According to r2SCAN, SmAuSn [P6₃mc] has a square root of the per-axis mean-square displacement (MSD) of Sm at 298 K of 0.084 Å, a square root of the per-axis mean-square displacement (MSD) of Au at 298 K of 0.101 Å and a square root of the per-axis mean-square displacement (MSD) of Sn at 298 K of 0.082 Å.
At the r²SCAN with spin–orbit coupling level, ordered Hg₀.₂₅Zn₀.₇₅Se [Pmn2₁] shows a split-off energy Δ_so of 0.34 eV, a valence-band spin splitting Δ_v of 0.00 meV, a valence-band linear Rashba/Dresselhaus spin-splitting coefficient of 0.06 eV Å, a conduction-band spin splitting of 0.00 meV and a linear spin-splitting coefficient of the conduction band of 0.09 eV Å.
According to r²SCAN+rVV10, Rb4Nb2OS10 [Pca21] has an average volume per atom of 26 Å3/atom.
At the r2SCAN level, tungsten diarsenide [Cmc2₁] shows a smallest arsenic–arsenic separation d_min of 2.40 Å and a first-neighbor distance r(W–As) of 2.59 Å.
According to r2SCAN, Sc₂ZnIn₅ [Amm2] has a reflectivity at 450 nm of 58 %, a reflectivity at 550 nm of 66 %, a reflectivity at 633 nm of 67 % and a reflectivity at 650 nm of 68 %.
At the HSE06 level, BaCrF₄(101) surface [I4/mcm] (terminated by half a layer of Cr, with F beneath, from the bulk band edges) shows an E_vac − E_VBM of 5.5 eV.
At the HSE06 level, a cerium dopant on a palladium site in Nb₂Pd₃Se₈ [Pbam] (Wyckoff position 4g (0.14, 0.28, 0)) (remark: further charges may be stable) shows a donor level (+/0) above E_v of 0.73 eV and a donor level (+/0) below E_c of 0.28 eV.
At the r2SCAN level, CoIr3Ga4 [I4/mmm] shows a resistivity × MFP, worst axis of 27.3 ×10⁻¹⁶ Ω m².
According to HSE06, RbBeI₃ [C2/m] has a computed minimum direct energy gap of 4.98 eV, a computed band gap including spin-orbit coupling of 4.72 eV and a computed direct band gap with SOC of 4.72 eV.
According to HSE06, MnFeAl4 [P4/mmm] has a maximum spin magnetic moment on a single atom of 1.534 μB.
According to r²SCAN+rVV10, CaRhSb2 [R3m] has a Fermi-level density of states of 0.39 per eV per atom.
At the r²SCAN+rVV10 level, RbLiTiI₆ [P312] shows an average volume per atom of 41 Å3/atom.
At the r2SCAN level, Sc₆Co₅Rh [Cmmm] shows a magnetic moment of 0.0 μB/atom.
According to r2SCAN, CaNi₄Ge [Cmmm] has an average volume per atom of 14 Å3/atom.
According to HSE06 with spin–orbit coupling, mobile holes (h⁺) in ZnSn₂O₅ [Cmcm] has a Seebeck coefficient S at T = 600 K and doping concentration 1e+18 cm⁻³ of 753 uV/K, a Seebeck coefficient S at T = 600 K and doping concentration 1e+19 cm⁻³ of 555 uV/K, a Seebeck coefficient S at T = 600 K and doping concentration 1e+20 cm⁻³ of 356 uV/K and a Seebeck coefficient S at T = 600 K and doping concentration 1e+21 cm⁻³ of 160 uV/K.
According to r²SCAN shifted to the HSE06 gap, Cs₂Sr₂NpO₆ [C2/m] has a n(589 nm, E ⊥ ab) of 1.77, a refractive index along the a axis at 589 nm of 1.82 and a b-axis refractive index at 589 nm of 1.83.
At the r²SCAN+rVV10 level, AsTeSe [C2/m] shows a percent change in lattice parameter a per 1% change in volume of 0.61, a percent change in lattice parameter b per 1% change in volume of 0.17 and a linear strain along c (%) per 1% increase in volume of 0.43.
According to r2SCAN, a (100) slab of β-tungsten oxide (W₁₀O₂₉) (O-terminated, with WO, O, O and O beneath and, on the other side, WO-terminated, with O, O and O beneath) has an avg. surface energy γ_s of 1.08 J/m^2 and an average isotropic surface stress (positive = tensile) of 0.5 N/m.
According to EAM (force field), Pd3Al [P63/mmc] has a K_0 of 146 GPa.
At the PBEsol level, Sn4P7N [R3] shows a N(E) within ~0.4 eV of E_F of 0.256 states/eV per atom and an E_mix (ref. SnN₂ and SnP₂, both Pa3̄) of 50.12 meV/atom.
At the HSE06 level, Mg₂SnSiP₄ [I4̄] shows a high-frequency dielectric constant of 7.66, a refractive index of 2.77, an optical anisotropy Δn of 0.078, an electronic zero-frequency reflectivity R(0) of 0.220 and an electronic contribution to the polarizability of 30.1 Å³ per formula unit.
According to EAM (force field), TiNiCu₄Al₂ [Pmmm] has an average volume per atom of 14 Å3/atom.
According to r²SCAN with HSE06 band edges, a nitrogen dopant on an oxygen site in SrHg₂O₂Cl₂ [P2₁/c] (4e Wyckoff site, (x, y, z) = (0.33, 0.08, 1.0)) has a ZPL energy for hole capture by the -1 charge state of 1.79 eV, a relaxation energy for hole capture in charge state -1 of 0.84 eV, a mean phonon energy ħω for hole capture at q = -1 of 23 meV, a lower limit on the Huang–Rhys factor for hole capture by a center of charge -1 of 37.0, a ΔE_b (classical, nonradiative hole capture, q = -1) of 0.27 eV and a peak emission energy E_em for hole capture at charge -1 (if radiative) of 0.95 eV.
According to r2SCAN, Pr₄GaSe₃ [R3̄m] has a formation energy from the elements of -1.7 eV per atom.
At the r2SCAN level, NdCoAl4 [Pmma] shows an absorptive part ε_2 of the interband dielectric function averaged from 800 to 2500 nm of 32.
At the optPBE-vdW level, Cu₂AuIn [P4/mmm] shows a lowest ω_opt(Γ) (< 0 if imaginary) of 42.45 cm-1.
At the r2SCAN level, Mn in dilute solid solution in ZrSnTe [P4/nmm] (remark: it replaces Sn; with a chemical potential of -0.2 eV for the replaced atom) shows a dissolution energy from the elemental solute of 0.39 eV.
At the r²SCAN+rVV10 level, GdSb (100) on top of BaCl₂ (100) shows a shortest film–substrate distance of 2.75 Å and an interfacial dipole of 0.40 eV.
According to PET-OMat-S (machine-learned potential), HfTiMoAg [P4mm] (remark: without LO-TO splitting) has a highest phonon wavenumber at q = 0 (without LO–TO splitting) of 271 cm-1.
According to r2SCAN, ordered Ge₀.₇₅Si₀.₂₅O₂ [P3₂21] has a temperature coefficient of the conduction band edge at room temperature (fixed lattice) of -0.52 meV/K, a fixed-lattice zero-point renormalisation of the conduction band edge of -220 meV and an electron–phonon renormalisation of the conduction band minimum at room temperature with fixed lattice parameters of -320 meV.
According to HSEsol, SrSbO₂Cl(010) surface [P2₁/m] (6.2 Å thin film) has an E_vac − E_VBM of 6.0 eV.
At the r2SCAN level, Hf₂RuIr [Cmcm] shows a zz component of the Ru electric-field-gradient tensor in its principal axis system of 4.39 ×10²¹ V/m², an electric field gradient asymmetry η at the ruthenium nucleus of 0.48, a magnitude of the Ru quadrupole coupling constant of 48.8 MHz and a position of the highest-frequency peak in the ruthenium NQR spectrum of 14.1 MHz.